DFT results

Formula & Space group & Theory & Fermi velocity v$_{F}$ (rms) [×10⁶ m/s] & Electron–phonon coupling-weighted log-average phonon energy ħω_log [meV] & Coupling-weighted RMS phonon energy [meV] & EPC constant λ × second moment of the phonon energy ⟨ω²⟩ [meV²] & Phonon energy at 50% of the integrated e-ph coupling strength λ [meV] & Highest phonon energy ħω_max [meV] \\
\hline
PdBiSe & P2$_{1}$3 & PBEsol with spin–orbit coupling & 0.39 & 11 & 14 & 79 & 13 & 22 \\
ScTe (scandium monotelluride) & P6$_{3}$/mmc & r²SCAN & 0.27 & 13 & 17 & 110 & 15 & 27 \\